Computed values

Compound  Symmetry  Functional  Refractive index n (λ → ∞)  High-frequency dielectric constant ε$_{∞}$  Real part of the complex refractive index at 589 nm  Birefringence in the long-wavelength limit  Birefringence at 589 nm  Abbe number V$_{d}$
YLi$_{2}$NaCl$_{6}$  No. 146  r²SCAN shifted to the HSE06 gap  1.69  2.85  1.71  0.005  0.005  44
Mg$_{2}$BaRb$_{3}$F$_{9}$  No. 164  r²SCAN shifted to the HSE06 gap  1.45  2.10  1.46  0.010  0.011  100